Na4SrSb2 (space group R-3m) was studied in HSE, where its calculated direct gap E_g^dir equals 1.35 eV, its calculated band-gap energy (incl. SOC) equals 1.20 eV and its calculated lowest direct energy gap with spin–orbit effects equals 1.20 eV. Tl6TeO6 (space group R-3) was studied in HSE, where its calculated direct gap E_g^dir equals 2.56 eV, its calculated band-gap energy (incl. SOC) equals 2.43 eV and its calculated lowest direct energy gap with spin–orbit effects equals 2.46 eV. Within HSE, FrMgInF6 (space group Imma) is found to have a calculated direct gap E_g^dir of 6.89 eV, a calculated band-gap energy (incl. SOC) of 6.81 eV and a calculated lowest direct energy gap with spin–orbit effects of 6.89 eV. Within HSE, C7H12ClNO3S (space group P-1) is found to have a calculated direct gap E_g^dir of 4.28 eV and a calculated band-gap energy (incl. SOC) of 4.21 eV. Within HSE, ScSiTe3 (space group R-3) is found to have a calculated direct gap E_g^dir of 1.80 eV, a density ρ of 4.56 g/cm³ and an energy above the convex hull of competing phases of -35 meV atom⁻¹. ZnBe2Se3 (space group Imm2) was studied in r²SCAN, where its calculated direct gap E_g^dir equals 3.15 eV. Within r2SCAN+rVV10, MgBr2·H2O (space group Pnma) is found to have a calculated direct gap E_g^dir of 5.20 eV. TiSi2O6 (space group C2/c) was studied in HSE, where its calculated direct gap E_g^dir equals 5.25 eV. Na8TiAs4 (space group Fd-3m) was studied in HSE, where its calculated direct gap E_g^dir equals 1.77 eV and its calculated band-gap energy (incl. SOC) equals 1.73 eV. ordered Na2AuAs0.5P0.5 (space group Amm2) was studied in HSE, where its calculated direct gap E_g^dir equals 0.81 eV, its calculated band-gap energy (incl. SOC) equals 0.68 eV and its calculated lowest direct energy gap with spin–orbit effects equals 0.72 eV. Within HSE, AgMoCl6 (space group P-1) is found to have a calculated direct gap E_g^dir of 0.27 eV. CsNaOsO4 (space group I-4) was studied in HSE, where its calculated direct gap E_g^dir equals 2.63 eV, its calculated band-gap energy (incl. SOC) equals 2.55 eV and its calculated lowest direct energy gap with spin–orbit effects equals 2.62 eV. orthorhombic I (space group Cmce) was studied in r2SCANh, where its calculated direct gap E_g^dir equals 1.95 eV. When I (Cmce) is measured, the band gap is 1.3 eV. Cu2CdSiSe3S (space group Cm) was studied in HSE, where its calculated direct gap E_g^dir equals 1.68 eV and its calculated band-gap energy (incl. SOC) equals 1.65 eV. ordered ZnSb0.5As0.5 (space group P212121) was studied in HSE, where its calculated direct gap E_g^dir equals 0.90 eV. ordered WTe0.5S1.5 (space group P3m1) was studied in HSE, where its calculated direct gap E_g^dir equals 1.33 eV and its calculated band-gap energy (incl. SOC) equals 0.75 eV. Within r2SCAN+U, distorted infinite-layer CaFeO2 is found to have a calculated direct gap E_g^dir of 2.38 eV. TlCa2PuCl8 (space group P2/m) was studied in HSE, where its calculated direct gap E_g^dir equals 3.25 eV. Rb3Nb2AsSe11 (space group Cc) (on the r2SCAN+rVV10 structure) was studied in HISS, where its calculated direct gap E_g^dir equals 2.32 eV. Within r2SCAN+U+rVV10, K3Mn2Br3Cl4 (space group Immm) is found to have a calculated direct gap E_g^dir of 4.43 eV. Within r2SCAN0, BaGd2ZnO5 (space group Pnma) is found to have a calculated direct gap E_g^dir of 5.66 eV. NaTe3 (space group P-3c1) was studied in HSE, where its calculated direct gap E_g^dir equals 0.97 eV, its calculated band-gap energy (incl. SOC) equals 0.91 eV and its calculated lowest direct energy gap with spin–orbit effects equals 0.93 eV. La6MgGe2S14 (space group P3) was studied in r²SCAN, where its calculated direct gap E_g^dir equals 2.53 eV. CsZnVP6O18 (space group P1) was studied in HSE, where its calculated direct gap E_g^dir equals 3.53 eV. Within HSE, Rb3La3US8 (space group R-3m) is found to have a calculated direct gap E_g^dir of 2.62 eV. Ga2Sn2S5 (space group Pna21) was studied in HSE, where its calculated direct gap E_g^dir equals 2.40 eV, its calculated band-gap energy (incl. SOC) equals 2.27 eV and its calculated lowest direct energy gap with spin–orbit effects equals 2.36 eV. Experimentally, Ga2Sn2S5 (orthorhombic) has a band gap of 2.14 eV. AlSiCN (space group P3m1) was studied in HSE, where its calculated direct gap E_g^dir equals 1.48 eV. BPSe4 (space group I-4) was studied in HSE, where its calculated direct gap E_g^dir equals 2.53 eV and its calculated band-gap energy (incl. SOC) equals 1.96 eV. CuHg2AlSe4 (space group Pmn21) was studied in HSE06+D3, where its calculated direct gap E_g^dir equals 1.04 eV, its calculated band-gap energy (incl. SOC) equals 0.96 eV, its density ρ equals 6.90 g/cm³ and its energy above the convex hull of competing phases equals 12 meV atom⁻¹. Within HSE, Fr2PoBr4Cl2 (space group I4/mmm) is found to have a calculated direct gap E_g^dir of 3.68 eV, a calculated band-gap energy (incl. SOC) of 2.44 eV and a calculated lowest direct energy gap with spin–orbit effects of 2.79 eV. Within HSE, K5Cl4F (space group I4/mmm) is found to have a calculated direct gap E_g^dir of 6.31 eV and a calculated band-gap energy (incl. SOC) of 6.27 eV. Within HSE, Rb3Mg2Br2Cl5 (space group I4/mmm) is found to have a calculated direct gap E_g^dir of 5.81 eV and a calculated band-gap energy (incl. SOC) of 5.68 eV.